Compound, Space group, System, Method, Remark, Result, lab value
Lu2Ge2O7, C2/m, holes, r²SCAN + spin-orbit coupling, "The holes are so heavy that they may hop rather than move in bands, which the calculation assumes", Seebeck coefficient S at T = 900 K and doping concentration 1e+18 cm⁻³ 857 μV K⁻¹; Seebeck coefficient S at T = 900 K and doping concentration 1e+19 cm⁻³ 658 μV K⁻¹; Seebeck coefficient S at T = 900 K and doping concentration 1e+20 cm⁻³ 460 μV K⁻¹; Seebeck coefficient S at T = 900 K and doping concentration 1e+21 cm⁻³ 263 μV K⁻¹, -
MoO3, Pc, -, r²SCAN+U, -, volumetric mass density 4.48 g/cc; E_compound − E_competing phases 5 meV/atom, "MoO3 (orthorhombic, Pnma): density 4.71 g/cm³"
α-Al2O3, R-3c, -, DFT (r2SCAN), -, ratio of bulk modulus to shear modulus 1.56; longitudinal acoustic velocity 10.9 km/s; transverse sound velocity 6.43 km/s; average sound velocity 7.13 km/s; Debye characteristic temperature 1040 K; glass limit of κ_lat 3.2 W m-1 K-1, "longitudinal speed of sound 10.845 km/s (polycrystal, 298 K, sintered, ultrasonic interference), transverse speed of sound 6360 m/s (ceramic, sample density 3.80 g/cm3), Debye temperature 980 K (sapphire, single crystal, approximate value)"
W2C, Pbcn, dilute Zr at the W position, DFT (r2SCAN), with a chemical potential of 0.0 eV for the replaced atom, solution energy referenced to the solute's elemental chemical potential -1.31 eV, -
SrEuBr4, P2/m, -, r²SCAN+rVV10, -, distance to the convex hull 57 meV/atom; crystal binding energy relative to isolated atoms 4.03 eV/atom; volumetric mass density 4.40 g/cc, -
Li2GeS3, Cmc21, -, strained cells' stresses (r²SCAN), -, longitudinal elastic constant cl (input to AMSET) 61 GPa, -
LiAl(PO4)(OH), P-1, -, DFT (r2SCAN), -, C11 242 GPa; C12 48.7 GPa; C13 50.7 GPa; C22 258 GPa; C23 71.2 GPa; C33 205 GPa, -
Li2CuHgCl6, P1, -, r²SCAN shifted to the HSE06 gap, -, "refractive index at 589 nm in a direction 50° from the b axis 1.82; n (λ = 589 nm, E at 57° to a) 1.94; principal index of refraction at λ = 589 nm with vibration direction 39° from c 2.02", -
CuCr4O12, C2, -, r²SCAN+U, -, closest Cr–O contact distance 1.57 Å; closest Cu–O contact distance 1.98 Å, -
ZrTa3C4, Pm-3m, -, DFT (r2SCAN), -, number of 4d electrons per zirconium atom in filled states 2.9; number of 5d electrons per tantalum atom in filled states 3.6; number of 2p electrons per carbon atom in filled states 3.4; barycentre of the filled part of the C 2p band referenced to the Fermi energy -4.52 eV, -
Y3O4Br, Cmcm, "O vacancy, site 4c at 0 0.57 0.25", r²SCAN with HSE06 band edges, -, zero-phonon line for hole capture in charge state +1 2.89 eV; avg. phonon energy (h⁺ capture at q = +1) 36 meV, -
InOBr, Pmmn, in the TlOBr lattice, PET-OMAD-S+D3(BJ) (machine-learned potential), -, Voigt–Reuss–Hill shear modulus 18.20 GPa; Hill-averaged Young's modulus 43.07 GPa; Poisson's ratio (Hill) 0.183, -